DFT results

At the r²SCAN+rVV10 level, SrBiAs in Cmcm shows an E_hull of 43 meV/atom, an E_coh of 3.34 eV/atom, an electronic DOS g(E_F) of 0.41 per eV per atom, a band value of the electronic specific heat coefficient of 2.91 mJ/(mol K²), a ρ of 6.85 g/cm3 and a formation energy per atom including spin-orbit coupling of -0.825 eV/atom.

According to r2SCAN meta-GGA, PtPd6Cr in P4/mmm has an E_hull of 36 meV/atom, an E_coh of 4.31 eV/atom, an electronic DOS g(E_F) of 1.46 per eV per atom, a band value of the electronic specific heat coefficient of 27.44 mJ/(mol K²), a ρ of 12.38 g/cm3 and a formation energy per atom including spin-orbit coupling of -0.086 eV/atom.

At the r2SCAN meta-GGA level, RuMgLa2Ca in P4/mmm shows an E_hull of 85 meV/atom, an E_coh of 3.74 eV/atom, an electronic DOS g(E_F) of 0.73 per eV per atom, a band value of the electronic specific heat coefficient of 8.60 mJ/(mol K²) and a ρ of 4.56 g/cm3.

At the r2SCAN meta-GGA level, Zr3MgP4 in P2/c shows an E_hull of 30 meV/atom, an E_coh of 5.36 eV/atom, an electronic DOS g(E_F) of 0.36 per eV per atom, a band value of the electronic specific heat coefficient of 6.80 mJ/(mol K²) and a ρ of 4.69 g/cm3.

According to r2SCAN meta-GGA, Cu6BiS6 in Cm has an E_hull of 56 meV/atom, an E_coh of 3.58 eV/atom, an electronic DOS g(E_F) of 0.58 per eV per atom, a band value of the electronic specific heat coefficient of 17.9 mJ/(mol K²), a ρ of 5.41 g/cm3 and a formation energy per atom including spin-orbit coupling of -0.222 eV/atom.

At the r2SCAN meta-GGA level, EuNi2P2 in I4/mmm shows an E_hull of 0.0 meV/atom, an E_coh of 4.62 eV/atom, an electronic DOS g(E_F) of 0.62 per eV per atom, a band value of the electronic specific heat coefficient of 7.35 mJ/(mol K²) and a ρ of 7.52 g/cm3. Experimentally, EuNi2P2 (I4/mmm) has a Sommerfeld coefficient of 100 mJ/(mol K²) (ThCr2Si2 type, approximate value, heavy-fermion mixed-valence compound) and a density of 7.49 g/cm³ (ThCr2Si2 type, X-ray density, X-ray diffraction).

According to r2SCAN meta-GGA, HfFeB2 in Pnma has an E_hull of 159 meV/atom, an E_coh of 6.50 eV/atom, an electronic DOS g(E_F) of 0.30 per eV per atom, a band value of the electronic specific heat coefficient of 2.80 mJ/(mol K²), a ρ of 10.22 g/cm3 and a formation energy per atom including spin-orbit coupling of -0.644 eV/atom.

At the r2SCAN meta-GGA level, InAg5Ca in I-4m2 shows an E_hull of 5 meV/atom, an E_coh of 2.88 eV/atom, an electronic DOS g(E_F) of 0.41 per eV per atom, a band value of the electronic specific heat coefficient of 6.72 mJ/(mol K²) and a ρ of 8.16 g/cm3.

At the r2SCAN meta-GGA level, Sn4InAg3Ca2 in P-4m2 shows an E_hull of 38 meV/atom, an E_coh of 3.14 eV/atom, an electronic DOS g(E_F) of 0.21 per eV per atom, a band value of the electronic specific heat coefficient of 5.0 mJ/(mol K²), a ρ of 6.58 g/cm3 and a formation energy per atom including spin-orbit coupling of -0.315 eV/atom.

At the r2SCAN meta-GGA level, NiFeTi2 in P4/mmm shows an E_hull of 36 meV/atom, an E_coh of 4.95 eV/atom, an electronic DOS g(E_F) of 0.87 per eV per atom, a band value of the electronic specific heat coefficient of 8.16 mJ/(mol K²) and a ρ of 6.55 g/cm3.

According to r2SCAN meta-GGA, V4Ge2CN in P-3m1 has an E_hull of 37 meV/atom, an E_coh of 5.52 eV/atom, an electronic DOS g(E_F) of 0.60 per eV per atom, a band value of the electronic specific heat coefficient of 11.36 mJ/(mol K²) and a ρ of 6.59 g/cm3.

At the r2SCAN meta-GGA level, PdRhSr4 in C2/c shows an E_hull of 45 meV/atom, an E_coh of 3.08 eV/atom, an electronic DOS g(E_F) of 0.54 per eV per atom, a band value of the electronic specific heat coefficient of 7.62 mJ/(mol K²) and a ρ of 4.67 g/cm3.

At the r2SCAN meta-GGA level, Zn2Y2Ge3 in Cmcm shows an E_hull of 116 meV/atom, an E_coh of 3.81 eV/atom, an electronic DOS g(E_F) of 0.17 per eV per atom, a band value of the electronic specific heat coefficient of 2.87 mJ/(mol K²) and a ρ of 6.26 g/cm3.

According to r2SCAN meta-GGA, Yb2CdB2O6 in C2/m has an E_hull of 240 meV/atom, an E_coh of 5.77 eV/atom, an electronic DOS g(E_F) of 0.38 per eV per atom, a band value of the electronic specific heat coefficient of 9.9 mJ/(mol K²), a ρ of 7.59 g/cm3 and a formation energy per atom including spin-orbit coupling of -2.611 eV/atom.

According to r2SCAN meta-GGA, NiLaSb in P63mc has an E_hull of 54 meV/atom, an E_coh of 4.68 eV/atom, an electronic DOS g(E_F) of 0.33 per eV per atom, a band value of the electronic specific heat coefficient of 2.34 mJ/(mol K²), a ρ of 7.42 g/cm3 and a formation energy per atom including spin-orbit coupling of -0.969 eV/atom.

At the r2SCAN meta-GGA level, GaPt2Sc in P63/mmc shows an E_hull of 7 meV/atom, an E_coh of 5.66 eV/atom, an electronic DOS g(E_F) of 0.59 per eV per atom, a band value of the electronic specific heat coefficient of 5.52 mJ/(mol K²), a ρ of 12.29 g/cm3 and a formation energy per atom including spin-orbit coupling of -1.082 eV/atom.

According to r2SCAN meta-GGA, Sr2Pd2Ag in C2/c has an E_hull of 9 meV/atom, an E_coh of 3.47 eV/atom, an electronic DOS g(E_F) of 0.29 per eV per atom, a band value of the electronic specific heat coefficient of 3.40 mJ/(mol K²) and a ρ of 6.75 g/cm3.

At the r²SCAN+rVV10 level, BiAg3Se4 in I-42m shows an E_hull of 148 meV/atom, an E_coh of 2.93 eV/atom, an electronic DOS g(E_F) of 0.45 per eV per atom, a band value of the electronic specific heat coefficient of 8.48 mJ/(mol K²), a ρ of 6.34 g/cm3 and a formation energy per atom including spin-orbit coupling of -0.046 eV/atom.

At the r2SCAN meta-GGA level, Ir6Ni5V in Immm shows an E_hull of 83 meV/atom, an E_coh of 6.00 eV/atom, an electronic DOS g(E_F) of 0.93 per eV per atom, a band value of the electronic specific heat coefficient of 26.3 mJ/(mol K²), a ρ of 16.43 g/cm3 and a formation energy per atom including spin-orbit coupling of -0.123 eV/atom.

According to r2SCAN meta-GGA, AlCoCrB2 in Amm2 has an E_hull of 111 meV/atom, an E_coh of 5.15 eV/atom, an electronic DOS g(E_F) of 0.23 per eV per atom, a band value of the electronic specific heat coefficient of 2.70 mJ/(mol K²) and a ρ of 5.72 g/cm3.

At the r²SCAN+rVV10 level, Sn5AsSe4 in I4/m shows an E_hull of 50 meV/atom, an E_coh of 3.47 eV/atom, an electronic DOS g(E_F) of 0.30 per eV per atom, a band value of the electronic specific heat coefficient of 7.0 mJ/(mol K²), a ρ of 6.29 g/cm3 and a formation energy per atom including spin-orbit coupling of -0.342 eV/atom.

According to r2SCAN meta-GGA, Sn2AuPdSr in P4/nmm has an E_hull of 22 meV/atom, an E_coh of 3.84 eV/atom, an electronic DOS g(E_F) of 0.45 per eV per atom, a band value of the electronic specific heat coefficient of 5.30 mJ/(mol K²), a ρ of 8.66 g/cm3 and a formation energy per atom including spin-orbit coupling of -0.669 eV/atom.

According to r2SCAN meta-GGA, Ru2La2Ge2C in C2/m has an E_hull of 0.0 meV/atom, an E_coh of 5.85 eV/atom, an electronic DOS g(E_F) of 0.53 per eV per atom, a band value of the electronic specific heat coefficient of 8.68 mJ/(mol K²) and a ρ of 7.64 g/cm3.

At the r2SCAN meta-GGA level, MoScC2 in R-3m shows an E_hull of 17 meV/atom, an E_coh of 6.67 eV/atom, an electronic DOS g(E_F) of 0.43 per eV per atom, a band value of the electronic specific heat coefficient of 4.08 mJ/(mol K²) and a ρ of 6.17 g/cm3.

According to r2SCAN meta-GGA, Ir2Sr2Ge in C2/c has an E_hull of 0.0 meV/atom, an E_coh of 4.90 eV/atom, an electronic DOS g(E_F) of 0.21 per eV per atom, a band value of the electronic specific heat coefficient of 2.40 mJ/(mol K²), a ρ of 9.17 g/cm3 and a formation energy per atom including spin-orbit coupling of -0.543 eV/atom.

At the r²SCAN+U level, NbTiO4 in Cmmm shows an E_hull of 22 meV/atom, an electronic DOS g(E_F) of 0.25 per eV per atom, a band value of the electronic specific heat coefficient of 3.54 mJ/(mol K²) and a ρ of 5.03 g/cm3.

At the r2SCAN meta-GGA level, Sn12Pt4Sr in Im-3 shows an E_hull of 3 meV/atom, an E_coh of 4.16 eV/atom, an electronic DOS g(E_F) of 0.45 per eV per atom, a band value of the electronic specific heat coefficient of 17.9 mJ/(mol K²), a ρ of 8.92 g/cm3 and a formation energy per atom including spin-orbit coupling of -0.410 eV/atom.

At the r²SCAN+rVV10 level, BiInSr2P in P21/m shows an E_hull of 110 meV/atom, an E_coh of 3.41 eV/atom, an electronic DOS g(E_F) of 0.41 per eV per atom, a band value of the electronic specific heat coefficient of 4.85 mJ/(mol K²), a ρ of 5.27 g/cm3 and a formation energy per atom including spin-orbit coupling of -0.879 eV/atom.

At the r2SCAN meta-GGA level, KNa2HgF6 in R3 shows an E_hull of 65 meV/atom, an E_coh of 3.15 eV/atom, an electronic DOS g(E_F) of 1.00 per eV per atom, a band value of the electronic specific heat coefficient of 23.5 mJ/(mol K²), a ρ of 4.22 g/cm3 and a formation energy per atom including spin-orbit coupling of -2.282 eV/atom.

According to r2SCAN meta-GGA, La2CaGeN in P4/mmm has an E_hull of 33 meV/atom, an E_coh of 4.77 eV/atom, an electronic DOS g(E_F) of 0.44 per eV per atom, a band value of the electronic specific heat coefficient of 5.15 mJ/(mol K²) and a ρ of 5.53 g/cm3.

According to r2SCAN meta-GGA, Ni8SiB2 in C2/m has an E_hull of 57 meV/atom, an E_coh of 5.20 eV/atom, an electronic DOS g(E_F) of 0.56 per eV per atom, a band value of the electronic specific heat coefficient of 14.5 mJ/(mol K²) and a ρ of 8.06 g/cm3.

According to r2SCAN meta-GGA, CrSmGe3 in P63/mmc has an E_hull of 60 meV/atom, an electronic DOS g(E_F) of 0.23 per eV per atom, a band value of the electronic specific heat coefficient of 2.65 mJ/(mol K²), a ρ of 7.39 g/cm3 and a net magnetic moment excluding 4f moments of 0.00 μB per formula unit.